DFT results

We ran DFT-PBEsol on trigonal Ti2Tc5Ge2 [P3m1] and found that its magnetic moment is 0.00 μB/formula unit. When orthorhombic Mn5B6 [Cmmm] is calculated with DFT-r2SCAN, the M_tot per f.u. is 11.30 μ_B.